With GGA-PBEsol, we obtain for Ga3AlN3P (R3m) a lowest optical phonon at the zone centre (negative if imaginary) of 149.2 cm⁻¹, a mean lattice thermal conductivity at 300 K of 43.92 W/(m K), a lattice thermal conductivity across the c axis at 300 K of 43.37 W/(m K), a lattice thermal conductivity along the c axis at 300 K of 45.03 W/(m K) and a mean lattice thermal conductivity at 300 K with a single isotope of each element of 45.42 W/(m K).
Calculations on CaCd2O3 (P-3m1) with r²SCAN yield a lowest optical phonon at the zone centre (negative if imaginary) of 94.18 cm⁻¹, a mean lattice thermal conductivity at 300 K of 7.198 W/(m K), a lattice thermal conductivity across the c axis at 300 K of 7.817 W/(m K), a lattice thermal conductivity along the c axis at 300 K of 5.961 W/(m K) and a mean lattice thermal conductivity at 300 K with a single isotope of each element of 7.301 W/(m K).
Calculations on TiZrMo2Si2 (I4mm) (fixed TiZrTa2Si2 cell) with r²SCAN yield a lowest optical phonon at the zone centre (negative if imaginary) of 133.1 cm⁻¹.
Calculations on TiTaCu5Pt (Pmm2) with EAM (force field) yield a lowest optical phonon at the zone centre (negative if imaginary) of 38.08 cm⁻¹.
With HSE, we obtain for half-Heusler TiIrSb (F-43m) a lowest optical phonon at the zone centre (negative if imaginary) of 199.7 cm⁻¹.
With r²SCAN, we obtain for RbNbO3 (R3m) (on the lattice of KNbO3) a lowest optical phonon at the zone centre (negative if imaginary) of 174.5 cm⁻¹.
Calculations on Ca3GaO (Pm-3m) ((001)-plane biaxial strain: +1.6%) with GGA-PBEsol (remark: doubtful) yield a lowest optical phonon at the zone centre (negative if imaginary) of 102.8 cm⁻¹.
With rev-vdW-DF2, we obtain for TeSe2 (R-3m) a lowest optical phonon at the zone centre (negative if imaginary) of 89.60 cm⁻¹.
Calculations on BiNO2F6 (Cmmm) (at 3 GPa) with HSE06+D3 yield a lowest optical phonon at the zone centre (negative if imaginary) of -41.80 cm⁻¹.
Calculations on RbMgInBr6 (P312) with PET-OMAD-S (machine-learned potential) yield a lowest optical phonon at the zone centre (negative if imaginary) of 37.87 cm⁻¹.
Calculations on Lu4PAsBiSb (P2/m) (fixed Sc4PAsBiSb cell) with MACE-MPA-0 (machine-learned potential) yield a lowest optical phonon at the zone centre (negative if imaginary) of 48.55 cm⁻¹.
With GGA-PBEsol, we obtain for AgAl4 (R-3m) (+2% [11-20] uniaxial strain) a lowest optical phonon at the zone centre (negative if imaginary) of 75.25 cm⁻¹.
With r²SCAN, we obtain for BaCaBi2O4I2 (Amm2) (+3% biaxial strain in the (001) plane) a lowest optical phonon at the zone centre (negative if imaginary) of 40.56 cm⁻¹, a mean electronic relative permittivity of 4.538 and a long-wavelength refractive index (mean over directions) of 2.130.
With rVV10, we obtain for HfZrPtSe6 (P3m1) a lowest optical phonon at the zone centre (negative if imaginary) of 20.45 cm⁻¹.
Calculations on MgHg6Te7 (R3m) with GGA-PBEsol yield a lowest optical phonon at the zone centre (negative if imaginary) of 12.85 cm⁻¹.
Calculations on MgCdZn2S4 (P-42m) (-1% biaxial strain in the (001) plane) with DFT-LDA yield a lowest optical phonon at the zone centre (negative if imaginary) of 63.05 cm⁻¹.